crystal	space group	method	remark	result
NiPt2Ag5	Cmmm	r2SCAN	another spin order may be lower	total spin moment 1.04 μB/formula unit
Ti3CO2	Fddd	r2SCAN	-	total magnetic moment per formula unit 0.00 μB
ZnFe2GeN4	I-4	r2SCAN	-	magnetic moment per formula unit 0.00 μB
SrCaP2Se6	Pc	HSEsol	-	total magnetic moment 0.00 μB per formula unit
TmAgS2	I41md	r2SCAN	4f moments left out	net magnetic moment 0.00 μB/formula unit
LaMoO4	P21/c	r2SCAN	-	net magnetic moment 0.00 μB per formula unit
HfNiRh4Zn2	P4/mmm	r2SCAN	-	total spin moment per formula unit 2.21 μB
Li2MgCr3(SO4)6	P1	r²SCAN+U	-	magnetic moment per formula unit 10.00 μB